formula  space group  case  functional  remark  result
CoNi7Si2Ge2  Pm  at 15 GPa  PET-OMat-S (machine-learned potential)  -  volume 11 Å³/atom
AuRhLa$_2$  P2$_1$/m, no. 11  -  r2SCAN, for the best-conducting or the mean polarisation  above a zero of ε1 at 1.46 eV that is too damped to count  energy of the lowest plasmon for the best-conducting or the mean polarisation 11.15 eV
MgYCsSe$_3$  Cmcm, no. 63  -  r2SCAN+rVV10  -  mean electron mass 0.70 m_e
MnMgRb$_2$Br$_6$  R-3m, no. 166  -  r2SCAN+U+rVV10  -  nearest neighbours (Mg–Br) 2.64 Å; nearest neighbours (Mn–Br) 2.66 Å; nearest neighbours (Rb–Br) 3.74 Å
GaFeY  C2/m, no. 12  -  r2SCAN meta-GGA  -  states at the Fermi level 0.59 per eV per atom
WCaBa$_2$N$_4$  Fddd, no. 70  -  r2SCAN meta-GGA  -  electron mass (along b) 0.75 m_e; electron mass (along a) 1.2 m_e; electron mass (along c) 1.6 m_e
Zn$_3$Al  R-3m, no. 166  +3% biaxial strain in the (0001) plane, other dimensions held  DFT (PBEsol)  doubtful  energy relative to the unstrained cell 15.09 meV/atom
Ga$_2$La$_3$Ge$_2$  C2/m, no. 12  -  r2SCAN meta-GGA  -  bulk modulus 67 GPa